Simulation summary

Compound	Space group	Theory	Result
La2Pt4In3Ge	P-4m2, tetragonal	DFT-r2SCAN	orbital-resolved DOS at E_F for Ge 4p (eV⁻¹ per Ge atom) 0.29
Hf3FeSi3	C2/m, monoclinic	DFT-r2SCAN	orbital-resolved DOS at E_F for Hf 5d (eV⁻¹ per Hf atom) 0.49; orbital-resolved DOS at E_F for Fe 3d (eV⁻¹ per Fe atom) 0.90; orbital-resolved DOS at E_F for Si 3p (eV⁻¹ per Si atom) 0.092
Zr3Pd4Ga4	Immm, orthorhombic	DFT-r2SCAN	orbital-resolved DOS at E_F for Zr 4d (eV⁻¹ per Zr atom) 1.07; orbital-resolved DOS at E_F for Pd 4d (eV⁻¹ per Pd atom) 0.23; orbital-resolved DOS at E_F for Ga 4s (eV⁻¹ per Ga atom) 0.030; orbital-resolved DOS at E_F for Ga 4p (eV⁻¹ per Ga atom) 0.30
Y2FeSi4	Amm2, orthorhombic	DFT-r2SCAN	orbital-resolved DOS at E_F for Y 4d (eV⁻¹ per Y atom) 0.47; orbital-resolved DOS at E_F for Fe 3d (eV⁻¹ per Fe atom) 0.91; orbital-resolved DOS at E_F for Si 3p (eV⁻¹ per Si atom) 0.21
Ca2ZnGe	P21/m, monoclinic	DFT-r2SCAN	orbital-resolved DOS at E_F for Ca 3d (eV⁻¹ per Ca atom) 0.066; orbital-resolved DOS at E_F for Zn 3d (eV⁻¹ per Zn atom) 0.001; orbital-resolved DOS at E_F for Ge 4s (eV⁻¹ per Ge atom) 0.002; orbital-resolved DOS at E_F for Ge 4p (eV⁻¹ per Ge atom) 0.076
Mg3Au3Ga2	C2/m, monoclinic	DFT-r2SCAN	orbital-resolved DOS at E_F for Au 5d (eV⁻¹ per Au atom) 0.062; orbital-resolved DOS at E_F for Ga 4s (eV⁻¹ per Ga atom) 0.11; orbital-resolved DOS at E_F for Ga 4p (eV⁻¹ per Ga atom) 0.37
MgZr4Ir5	P4/mmm	DFT-r2SCAN	orbital-resolved DOS at E_F for Zr 4d (eV⁻¹ per Zr atom) 0.51; orbital-resolved DOS at E_F for Ir 5d (eV⁻¹ per Ir atom) 0.48
Y2PtGa	P4/mmm	DFT-r2SCAN	orbital-resolved DOS at E_F for Y 4d (eV⁻¹ per Y atom) 0.48; orbital-resolved DOS at E_F for Pt 5d (eV⁻¹ per Pt atom) 0.23; orbital-resolved DOS at E_F for Ga 4s (eV⁻¹ per Ga atom) 0.046; orbital-resolved DOS at E_F for Ga 4p (eV⁻¹ per Ga atom) 0.36
RuPd4Zn5	Pmmm, orthorhombic	DFT-r2SCAN	orbital-resolved DOS at E_F for Ru 4d (eV⁻¹ per Ru atom) 1.13; orbital-resolved DOS at E_F for Pd 4d (eV⁻¹ per Pd atom) 0.12; orbital-resolved DOS at E_F for Zn 3d (eV⁻¹ per Zn atom) 0.011
TaNb14Al	P4/mmm, tetragonal	DFT-r2SCAN	orbital-resolved DOS at E_F for Ta 5d (eV⁻¹ per Ta atom) 0.88; orbital-resolved DOS at E_F for Nb 4d (eV⁻¹ per Nb atom) 1.10; orbital-resolved DOS at E_F for Al 3p (eV⁻¹ per Al atom) 0.32
DyCuIn	P-62m, hexagonal	DFT-r2SCAN	orbital-resolved DOS at E_F for Dy 5d (eV⁻¹ per Dy atom) 0.57; orbital-resolved DOS at E_F for Cu 3d (eV⁻¹ per Cu atom) 0.062; orbital-resolved DOS at E_F for In 5s (eV⁻¹ per In atom) 0.019; orbital-resolved DOS at E_F for In 5p (eV⁻¹ per In atom) 0.27
TiV5W4	P4/mmm	DFT-r2SCAN	orbital-resolved DOS at E_F for Ti 3d (eV⁻¹ per Ti atom) 1.25; orbital-resolved DOS at E_F for V 3d (eV⁻¹ per V atom) 0.94; orbital-resolved DOS at E_F for W 5d (eV⁻¹ per W atom) 0.58
Ag2InSnTe4	I-42m, tetragonal	r²SCAN+rVV10	orbital-resolved DOS at E_F for Ag 4d (eV⁻¹ per Ag atom) 0.065; orbital-resolved DOS at E_F for In 5s (eV⁻¹ per In atom) 0.034; orbital-resolved DOS at E_F for In 5p (eV⁻¹ per In atom) 0.12; orbital-resolved DOS at E_F for Sn 5s (eV⁻¹ per Sn atom) 0.55; orbital-resolved DOS at E_F for Sn 5p (eV⁻¹ per Sn atom) 0.074; orbital-resolved DOS at E_F for Te 5s (eV⁻¹ per Te atom) 0.022
Ba2In2Bi2As	C2/m, monoclinic	r²SCAN+rVV10	orbital-resolved DOS at E_F for Ba 5d (eV⁻¹ per Ba atom) 0.13; orbital-resolved DOS at E_F for In 5s (eV⁻¹ per In atom) 0.071; orbital-resolved DOS at E_F for In 5p (eV⁻¹ per In atom) 0.23; orbital-resolved DOS at E_F for Bi 6s (eV⁻¹ per Bi atom) 0.035; orbital-resolved DOS at E_F for Bi 6p (eV⁻¹ per Bi atom) 0.38; orbital-resolved DOS at E_F for As 4s (eV⁻¹ per As atom) 0.007
La4Ag2In5	P2/m, monoclinic	DFT-r2SCAN	orbital-resolved DOS at E_F for La 5d (eV⁻¹ per La atom) 1.15; orbital-resolved DOS at E_F for La 4f (eV⁻¹ per La atom) 0.12; orbital-resolved DOS at E_F for Ag 4d (eV⁻¹ per Ag atom) 0.047; orbital-resolved DOS at E_F for In 5s (eV⁻¹ per In atom) 0.043; orbital-resolved DOS at E_F for In 5p (eV⁻¹ per In atom) 0.50
SrMg6Ag6	Immm	DFT-r2SCAN	orbital-resolved DOS at E_F for Sr 4d (eV⁻¹ per Sr atom) 1.09; orbital-resolved DOS at E_F for Ag 4d (eV⁻¹ per Ag atom) 0.040
SrNiPt2Ga4	R-3m, rhombohedral	DFT-r2SCAN	orbital-resolved DOS at E_F for Sr 4d (eV⁻¹ per Sr atom) 0.29; orbital-resolved DOS at E_F for Ni 3d (eV⁻¹ per Ni atom) 0.47; orbital-resolved DOS at E_F for Pt 5d (eV⁻¹ per Pt atom) 0.22; orbital-resolved DOS at E_F for Ga 4s (eV⁻¹ per Ga atom) 0.053; orbital-resolved DOS at E_F for Ga 4p (eV⁻¹ per Ga atom) 0.23
Ba3ZnIn4	Pmmn, orthorhombic	DFT-r2SCAN	orbital-resolved DOS at E_F for Ba 5d (eV⁻¹ per Ba atom) 0.61; orbital-resolved DOS at E_F for Zn 3d (eV⁻¹ per Zn atom) 0.007; orbital-resolved DOS at E_F for In 5s (eV⁻¹ per In atom) 0.018; orbital-resolved DOS at E_F for In 5p (eV⁻¹ per In atom) 0.36
Y6AlBi2	P-62m, hexagonal	r²SCAN+rVV10	orbital-resolved DOS at E_F for Y 4d (eV⁻¹ per Y atom) 0.84; orbital-resolved DOS at E_F for Al 3p (eV⁻¹ per Al atom) 0.21; orbital-resolved DOS at E_F for Bi 6s (eV⁻¹ per Bi atom) 0.005; orbital-resolved DOS at E_F for Bi 6p (eV⁻¹ per Bi atom) 0.067
CeNpAsO	P21, monoclinic	r²SCAN+rVV10	orbital-resolved DOS at E_F for O 2p (eV⁻¹ per O atom) 0.042
CaNbRu2	P4/mmm, tetragonal	DFT-r2SCAN	orbital-resolved DOS at E_F for Ca 3d (eV⁻¹ per Ca atom) 0.17; orbital-resolved DOS at E_F for Nb 4d (eV⁻¹ per Nb atom) 0.22; orbital-resolved DOS at E_F for Ru 4d (eV⁻¹ per Ru atom) 0.35
ZrIn3	I4/mmm, tetragonal	DFT-r2SCAN	orbital-resolved DOS at E_F for Zr 4d (eV⁻¹ per Zr atom) 0.65; orbital-resolved DOS at E_F for In 5s (eV⁻¹ per In atom) 0.039; orbital-resolved DOS at E_F for In 5p (eV⁻¹ per In atom) 0.11
CsCl-type LaZn	Pm-3m, cubic	DFT-r2SCAN	orbital-resolved DOS at E_F for La 5d (eV⁻¹ per La atom) 1.49; orbital-resolved DOS at E_F for La 4f (eV⁻¹ per La atom) 0.14; orbital-resolved DOS at E_F for Zn 3d (eV⁻¹ per Zn atom) 0.019
MgRh4Zn8	I4/mmm	DFT-r2SCAN	orbital-resolved DOS at E_F for Rh 4d (eV⁻¹ per Rh atom) 0.38; orbital-resolved DOS at E_F for Zn 3d (eV⁻¹ per Zn atom) 0.010